DFT results

hafnium silicate (P6_3mc, no. 186) / r2SCAN / unit cell volume 275.4 Å³ / number of formula units Z 2 / volume per atom 22.95 Å³